Calculated properties

Crystal & Symmetry & Functional & Result \\
\hline
EuH2P2O7 & C2/c & DFT (r2SCAN) & unit-cell volume 631.2 Å³; number of atoms in the cell 48 \\
Ti3Ni2Zn & P4/mmm & PET-OMat-S (machine-learned potential) & volume of the conventional unit cell 85.41 Å³; number of formula units Z 1 \\